Simulation summary

| crystal | symmetry | case | method | remark | result |
|---|---|---|---|---|---|
| HfRhPtIn | I-4m2 | - | PBEsol | - | lowest zone-center optical phonon frequency (negative if imaginary) 106.6 cm^-1; ρab (phonon-limited, 300 K) 39.12 μΩ-cm; ρph(300 K) along c 17.92 μΩ-cm; electron-phonon coupling constant λ 0.118; average distance an electron travels between collisions at 300 K 17.95 nm |
| SrCaNI | P-3m1, No. 164 | - | SG4 | - | lowest zone-center optical phonon frequency (negative if imaginary) 49.42 cm^-1; ε∞ (isotropic average) 5.918; polarization-averaged long-wavelength refractive index 2.433; linear birefringence (e-ray index minus o-ray index) 0.017 |
| Y2In3Ga3N8 | P3m1, No. 156 | - | PET-OMAD-S (machine-learned potential) | - | lowest zone-center optical phonon frequency (negative if imaginary) 29.84 cm^-1; isotropic average of the lattice thermal conductivity tensor at 300 K 20.82 W/m·K; lattice contribution to the thermal conductivity normal to the c axis at 300 K 26.53 W/m·K; lattice thermal conductivity in the c direction at 300 K 9.399 W/m·K; mean phonon thermal conductivity κph at 300 K, excluding phonon-isotope scattering 21.17 W/m·K |
| RhCo5 | P4/mmm | - | SevenNet-l3i5 (machine-learned potential) | - | lowest zone-center optical phonon frequency (negative if imaginary) 96.02 cm^-1 |
| MgNbGa2 | P4/mmm, No. 123 | - | PET-OMAD-S (machine-learned potential) | - | lowest zone-center optical phonon frequency (negative if imaginary) 143.5 cm^-1 |
| Se2Br | C2/m, No. 12 | on the lattice of Se2Cl | LDA | - | lowest zone-center optical phonon frequency (negative if imaginary) 52.67 cm^-1 |
| TiPdGe | P-62m | +1% uniaxial strain along [11-20], other dimensions held | PBEsol | - | lowest zone-center optical phonon frequency (negative if imaginary) 83.57 cm^-1 |
| CsWBr6 | R-3m | +1.5% biaxial strain in the (0001) plane | LDA | - | lowest zone-center optical phonon frequency (negative if imaginary) -33.99 cm^-1 |
| Hf2S | P6_3/mmc, No. 194 | +1.2% biaxial strain in the (10-10) plane | MACE-MPA-0 (machine-learned potential) | - | lowest zone-center optical phonon frequency (negative if imaginary) 57.87 cm^-1 |
| Zr3W2 | I4/mmm | on the lattice of Ta3W2 | HSE06 | - | lowest zone-center optical phonon frequency (negative if imaginary) 65.64 cm^-1 |
| NbCuZn | P-6m2, No. 187 | on the lattice of NbIrZn | r²SCAN | - | lowest zone-center optical phonon frequency (negative if imaginary) 84.09 cm^-1; ρab (phonon-limited, 300 K) 102.1 μΩ-cm; ρph(300 K) along c 27.55 μΩ-cm; electron-phonon coupling constant λ 0.839; average distance an electron travels between collisions at 300 K 2.320 nm |
| TiGa2Al | I4/mmm, No. 139 | - | PET-OMat-S (machine-learned potential) | - | lowest zone-center optical phonon frequency (negative if imaginary) 130.6 cm^-1 |
| Pb2CdSnS4 | R-3m, No. 166 | - | SevenNet-l3i5 (machine-learned potential) | - | lowest zone-center optical phonon frequency (negative if imaginary) 32.57 cm^-1 |
| Rh3PtGa2 | P2/m, No. 10 | - | r²SCAN | - | lowest zone-center optical phonon frequency (negative if imaginary) 62.22 cm^-1 |
| GeN | Pnnm, No. 58 | - | r²SCAN | - | lowest zone-center optical phonon frequency (negative if imaginary) 69.26 cm^-1; ε∞ (isotropic average) 6.059; polarization-averaged long-wavelength refractive index 2.462 |
| CuTlSe2 | I-42d | on the lattice of CuInSe2 | PET-OMat-S (machine-learned potential) | - | lowest zone-center optical phonon frequency (negative if imaginary) 41.05 cm^-1 |
| Zn3Al2O6 | R3m | - | r²SCAN | - | lowest zone-center optical phonon frequency (negative if imaginary) 60.83 cm^-1; isotropic average of the lattice thermal conductivity tensor at 300 K 13.13 W/m·K; lattice contribution to the thermal conductivity normal to the c axis at 300 K 15.87 W/m·K; lattice thermal conductivity in the c direction at 300 K 7.659 W/m·K; mean phonon thermal conductivity κph at 300 K, excluding phonon-isotope scattering 13.73 W/m·K |
| Ti6RuPd | Pm-3, No. 200 | - | HSE12s | - | lowest zone-center optical phonon frequency (negative if imaginary) -90.77 cm^-1 |
| KHg2BSe2S2 | Pmn2_1, No. 31 | on the lattice of AgHg2BSe2S2 | SevenNet-l3i5 (machine-learned potential) | doubtful: this method may have relaxed the cell to another structure than the given one | lowest zone-center optical phonon frequency (negative if imaginary) 11.30 cm^-1 |
| ScNbV2P2 | I4mm | - | r²SCAN | - | lowest zone-center optical phonon frequency (negative if imaginary) 146.3 cm^-1 |
| SnSTe | I212121 | -3% uniaxial strain along [100] | LDA | doubtful: it relaxed to a cell whose proportions differ from the given one's by over 8% | lowest zone-center optical phonon frequency (negative if imaginary) -47.25 cm^-1 |
| Cs5AuBr4 | I4/mmm, No. 139 | - | r²SCAN | - | lowest zone-center optical phonon frequency (negative if imaginary) 12.53 cm^-1; ε∞ (isotropic average) 2.660; polarization-averaged long-wavelength refractive index 1.631; linear birefringence (e-ray index minus o-ray index) -0.018 |
| BP | P-6m2, No. 187 | -2% uniaxial strain along [1-100] | rVV10 | - | lowest zone-center optical phonon frequency (negative if imaginary) 36.58 cm^-1 |
| RbAgH2Cl4 | I222, No. 23 | - | r²SCAN | - | lowest zone-center optical phonon frequency (negative if imaginary) -29.49 cm^-1; ε∞ (isotropic average) 2.728; polarization-averaged long-wavelength refractive index 1.651 |
| CsKNa2Te2 | P4mm, No. 99 | +2.4% biaxial strain in the (110) plane | r²SCAN | - | lowest zone-center optical phonon frequency (negative if imaginary) 45.53 cm^-1 |
| Mo3Se4TeS | Cm, No. 8 | - | rVV10 | - | lowest zone-center optical phonon frequency (negative if imaginary) -35.82 cm^-1 |
| Ti2S4Br3Cl | P1 | on the lattice of Hf2S4Br3Cl | SevenNet-0+D3(BJ) (machine-learned potential) | - | lowest zone-center optical phonon frequency (negative if imaginary) 43.54 cm^-1 |
| perovskite KTaO3 | - | started as Pm-3m | r²SCAN | doubtful: two programs disagree under PBEsol | lowest zone-center optical phonon frequency (negative if imaginary) -26.54 cm^-1 |
| ZnBiP | I2_12_12_1, No. 24 | - | LDA | - | lowest zone-center optical phonon frequency (negative if imaginary) 55.32 cm^-1 |
| Sr2CN2ClBr | Cm, No. 8 | - | HSE06 | - | lowest zone-center optical phonon frequency (negative if imaginary) 79.62 cm^-1 |
| Ti3TaIn2 | P-3m1, No. 164 | - | HSE06 | - | lowest zone-center optical phonon frequency (negative if imaginary) 89.04 cm^-1 |
| Sc2InYN4 | Cmmm, No. 65 | - | PBEsol | - | lowest zone-center optical phonon frequency (negative if imaginary) 117.7 cm^-1 |